Compound & Symmetry & Method & Result \\
\hline
SrCaS$_2$ & R$\bar{3}$m, no. 166 & SCAN+rVV10 & unit cell volume (hexagonal axes, 12 atoms) 301.1 Å³ \\
LaCuSb$_2$ & P4/nmm, no. 129 & DFT (r2SCAN) & unit cell volume (Z = 2) 201.2 Å³ \\
Cd2Mg4S5Se & P3m1 & DFT-PBEsol & unit cell volume (12 atoms) 286.1 Å³ \\
Mn3Rh3Si2B & P-62m & DFT (r2SCAN) & unit cell volume (9 atoms) 113.1 Å³; volume per atom 12.57 Å³ \\
Ti3Mo5 & Im-3m & DFT-PBEsol & unit cell volume (16 atoms) 243.7 Å³ \\
Ga$_2$AlNAs$_2$ & I$\bar{4}$m2, no. 119 & DFT-PBEsol & unit cell volume (Z = 2) 220.9 Å³; volume per atom 18.41 Å³ \\
SrThF$_6$ & R$\bar{3}$, no. 148 & SG4 & unit cell volume (hexagonal axes) 602.4 Å³; number of formula units Z 3; volume per atom 25.10 Å³ \\
La$_2$NiAg & R3m, no. 160 & PET-OMat-S (machine-learned potential) & unit cell volume (hexagonal axes) 336.5 Å³; number of atoms in the cell 12 \\